AlCdSbTe (R3m, no. 160) by HSE06 -> calculated lowest direct bandgap 1.78 eV, calculated energy gap including spin-orbit interaction 1.52 eV
Bi₂SrO₄ (C2/m, no. 12) by HSE06 -> calculated lowest direct bandgap 3.82 eV
InAgGeS₄ (I4̄, no. 82) by HSE06 -> calculated lowest direct bandgap 2.62 eV, calculated energy gap including spin-orbit interaction 2.59 eV
Sn₃ZnO₇ (P1̄, no. 2) by HSEsol -> calculated lowest direct bandgap 3.10 eV, calculated energy gap including spin-orbit interaction 3.06 eV, theoretical density 6.94 g/cm^3, formation energy with respect to competing phases 50 meV atom⁻¹
C₂₂H₂₄O₈ (P1̄, no. 2) by HSE06 -> calculated lowest direct bandgap 4.17 eV, calculated energy gap including spin-orbit interaction 4.09 eV
HfCu₂S₃ (Pnma, no. 62), non-spin-polarized by r²SCAN+rVV10 -> calculated lowest direct bandgap 0.89 eV
BiSbTe₃ (P2₁/m, no. 11) by r²SCAN+rVV10 -> calculated lowest direct bandgap 0.48 eV
Al₂InBiSe₆ (C2/c, no. 15) by HSE06 -> calculated lowest direct bandgap 2.06 eV, calculated energy gap including spin-orbit interaction 1.52 eV, calculated SOC-corrected minimum direct gap 1.79 eV
GaLaSrS₄ (P2₁/m, no. 11) by HSE06 -> calculated lowest direct bandgap 2.71 eV, calculated energy gap including spin-orbit interaction 2.41 eV
Fe₄Te₃Se (Imm2, no. 44) by HSE06 -> calculated lowest direct bandgap 0.91 eV
Ag2MnF5 (C2/c) by HSE06 -> calculated lowest direct bandgap 3.69 eV
InZnAsTe (R3m, no. 160) by HSE06 -> calculated lowest direct bandgap 0.88 eV